* TiFe6Ge6 (#191): r²SCAN states at the Fermi level 0.16 per eV per atom
* YbMo6S8 (R-3): r²SCAN states at the Fermi level 0.79 per eV per atom
* HfTa2Fe9 (#166): r²SCAN states at the Fermi level 0.51 per eV per atom
* Zr2Te2Se (#164): r2SCAN+rVV10 states at the Fermi level 0.33 per eV per atom
* Y2Mn17C3 (#146): r²SCAN states at the Fermi level 0.79 per eV per atom
* Y2Ni4AgGe3 (#115): r²SCAN states at the Fermi level 0.63 per eV per atom
* FePd2Cu5 (#55): r²SCAN states at the Fermi level 0.44 per eV per atom
* Pt4B (#166): r²SCAN states at the Fermi level 0.58 per eV per atom
* La5RuAg2 (#55): r²SCAN states at the Fermi level 0.92 per eV per atom
* Nb2IrGa (Pmmm): r²SCAN states at the Fermi level 0.54 per eV per atom
* Sr3Zn2In (P4/mmm): r²SCAN states at the Fermi level 0.59 per eV per atom
* RhAg8 (#139): r²SCAN states at the Fermi level 0.35 per eV per atom
* Ni2AuIn (#123): r²SCAN states at the Fermi level 0.24 per eV per atom
* LaMg2Al (F-43m): r²SCAN states at the Fermi level 0.27 per eV per atom
* ordered LaIn0.5Ga0.5 (#225): r²SCAN states at the Fermi level 0.43 per eV per atom
* CaY4Au5 (#123): r²SCAN states at the Fermi level 0.55 per eV per atom